Simulation summary

formula, symmetry, theory, spontaneous magnetization [T], spin polarisation P(EF) [%]
Mo5Cr11, "Pm, no. 6", r2SCAN meta-GGA, 0.006, 0.0
CoZn6, "Fm-3m, no. 225", r2SCAN meta-GGA, 0.13, -10